Ag₂BaS₄Sn in No. 23
functional: r²SCAN
Frohlich mass (hole): 0.48 m_e
Frohlich mass (electron): 0.32 m_e

O₃SrZn₂ in No. 71
functional: r²SCAN
Frohlich mass (hole): 1.7 m_e
Frohlich mass (electron): 0.30 m_e